Simulation summary

Calculations on Zr2SSe3 (space group P-3m1) with rVV10 yield a conventional cell volume of 304.4 Å³ and a number of atoms in the cell of 12. With r2SCAN, we obtain for Ca2Rh4Sn3Sb (space group P-4m2) a volume of the conventional unit cell of 213.4 Å³ and a number of formula units Z of 1. With r2SCAN, we obtain for La3RuIn (space group P63/mmc) a volume of the conventional unit cell (Z = 2) of 301.3 Å³ and a volume per atom of 30.13 Å³. Calculations on NbTcSe4 (space group Cm) with r2SCAN+rVV10 yield a cell volume V of 254.3 Å³ and a number of formula units Z of 2. With r2SCAN+rVV10, we obtain for Sc3Ni6Ge2 (space group Im-3m) a cell volume V of 609.4 Å³ and a number of formula units Z of 4. Calculations on Ti2GaB3 (space group Imm2) with PBEsol yield a unit cell volume of 122.5 Å³ and a number of formula units Z of 2. With PBE, we obtain for Hg2Ti5O12 (space group P-4) a unit cell volume (Z = 1) of 897.4 Å³. With r2SCAN, we obtain for Na3LaN (space group P4/mmm) a unit cell volume (15 atoms) of 444.3 Å³. Calculations on Ag2TiN2 (space group P-3m1) with PBEsol yield a volume of the conventional unit cell (5 atoms) of 60.64 Å³. With PET-OMat-S (machine-learned potential), we obtain for NbVAu2 (space group P4/mmm) a unit-cell volume (Z = 1) of 66.81 Å³ and a volume per atom of 16.70 Å³. Calculations on FeNiSi (space group Pnma) with PBEsol yield a cell volume V of 129.6 Å³ and a number of formula units Z of 4. Calculations on LiCN (lithium cyanide) (space group Pnma) with PBEsol yield a volume of the conventional unit cell (Z = 4) of 208.7 Å³ and a volume per atom of 17.40 Å³. Calculations on Heusler HfPd2Sn with PBEsol yield a cell volume of 276.6 Å³ and a number of formula units Z of 4. With r2SCAN, we obtain for SrAu2In2 (space group P4/nmm) a unit cell volume (10 atoms) of 250.1 Å³. Calculations on BaNdV2O5 (space group P4/mmm) with PET-OMat-S (machine-learned potential) yield a unit-cell volume of 124.3 Å³ and a number of formula units Z of 1. Calculations on vacancy-ordered double perovskite rubidium hexabromostannate with r2SCAN yield a conventional cell volume (36 atoms) of 1243 Å³ and a volume per atom of 34.53 Å³. With r2SCAN+rVV10, we obtain for BaMgSbF (space group P4/nmm) a unit cell volume of 205.0 Å³ and a number of atoms in the cell of 8. Calculations on Bi2Pt2O7 (space group Fd-3m) with r2SCAN yield a conventional cell volume of 1133 Å³ and a number of formula units Z of 8. Calculations on HfRuN2 (space group P-3m1) with PBEsol yield a volume of the unit cell of 86.14 Å³ and a number of atoms in the cell of 8. With r2SCAN, we obtain for Sr5In2Ga (space group Pbam) a conventional cell volume of 586.9 Å³, a number of atoms in the cell of 16 and a volume per atom of 36.68 Å³. With MACE-MPA-0 (machine-learned potential), we obtain for V4AuGa (space group Cmmm) a cell volume V (12 atoms) of 175.2 Å³. Calculations on CoFePdNi5 (space group P4/mmm) with AM05 yield a unit-cell volume of 88.55 Å³ and a number of atoms in the cell of 8. Calculations on Ba6S2I3Br (space group C2/m) with r2SCAN+rVV10 yield a unit cell volume (24 atoms) of 889.0 Å³ and a volume per atom of 37.04 Å³. Calculations on WSi2C3 (space group P3m1) with PET-OMat-S (machine-learned potential) yield a cell volume (6 atoms) of 67.81 Å³. With r2SCAN, we obtain for Cd2Be3S5 (space group I-4m2) a volume of the conventional unit cell of 366.6 Å³ and a number of atoms in the cell of 20. With r2SCAN+rVV10, we obtain for Sr3Cu (space group Cmcm) a unit-cell volume of 649.9 Å³, a number of atoms in the cell of 16 and a volume per atom of 40.62 Å³. Calculations on La4Zn5P (space group P-1) with r2SCAN yield a unit-cell volume (40 atoms) of 987.6 Å³ and a volume per atom of 24.69 Å³. Calculations on WMo2Co2 (space group I4mm) with r2SCAN yield a volume of the conventional unit cell of 137.0 Å³, a number of atoms in the cell of 10 and a volume per atom of 13.70 Å³. Calculations on RaCaGe (space group Pnma) with r2SCAN yield a unit cell volume of 420.7 Å³ and a number of formula units Z of 4. Calculations on CsAlI4 (cesium tetraiodoaluminate) (space group P212121) with r2SCAN yield a unit cell volume of 1239 Å³ and a number of formula units Z of 4. Calculations on SrPbSn2O6 (space group Amm2) with PBEsol yield a cell volume V of 269.3 Å³, a number of atoms in the cell of 20 and a volume per atom of 13.47 Å³. Calculations on V6InSn (space group Pm-3) with r2SCAN yield a conventional cell volume of 127.7 Å³ and a number of formula units Z of 1.